Computed values

spessartine garnet Mn3Al2Si3O12; B3LYP; volume of the conventional unit cell: 1602 Å³; number of formula units Z: 8